When ruthenium(0001)/Sn-terminated 211 MAX-structured zirconium tin carbide (0001) is calculated with r2SCAN+rVV10, the work of separation is 3.71 J/m², the work of adhesion Wad (at most 2γ_metal) is 3.71 J/m², the wetting angle is 81.7 deg and the equilibrium interface separation deq is 2.30 Å.
When C₃H₅N₄NaO₆ (P2₁/c) is calculated with r2SCAN+rVV10, the energy above the convex hull is 520 meV per atom, the cohesive energy is 4.28 eV per atom and the volumetric mass density is 1.94 g/cm3.